Computed values

Within r2SCAN, cubic RbEuIrH6 in F-43m, cubic is found to have a highest-frequency H NQR line of 0.060 MHz.
Within r2SCAN, Ti2MnPt2CuGa2 in P-4m2 is found to have a highest-frequency Ga NQR line of 3.76 MHz.
NaTl2IrCl6 in Fm-3m was studied in r2SCAN+rVV10, where its highest-frequency Cl NQR line equals 18.2 MHz.
tetragonal LiBaCuAs2 in I-4m2, tetragonal was studied in r2SCAN, where its highest-frequency As NQR line equals 114 MHz.